Mg4IrAuSn2 in P-6m2 by PET-OMAD-S (machine-learned potential) => bulk modulus B 81 GPa
tetragonal ordered ZrTiSb0.5As0.5 in I4mm by DFT (r2SCAN) => bulk modulus B 132 GPa
orthorhombic ordered Cd0.2Zn0.8Te0.8Se0.2 in Imm2, vanadium on the Zn site, 4d site at (0, 0.4, 0.03) by hybrid DFT (HSE06) => donor level (1+/0) above Ev 0.67 eV, donor level (1+/0) below Ec 1.36 eV
rutile ruthenium oxide by rVV10 => spin contribution to the Ru magnetic moment 0.00 μ_B